Computed values

DFT-r2SCAN predicts that TlAg(CO3)2 (R-3) has a slope of E_g versus pressure of -17.4 meV/GPa, a calculated V(dE_g/dV) of 1.22 eV and a bulk modulus −V(∂P/∂V) of 69.8 GPa.
DFT-r2SCAN gives Eu2Ti2O7 (Fd-3m) a slope of E_g versus pressure of 6.5 meV/GPa, a calculated V(dE_g/dV) of -1.24 eV, a calculated hydrostatic deformation potential of the lowest direct gap (dE/d ln V) of -1.24 eV, a normalized volume derivative of the magnetic moment, (V/M)(dM/dV) of 0.17 and a bulk modulus −V(∂P/∂V) of 191 GPa.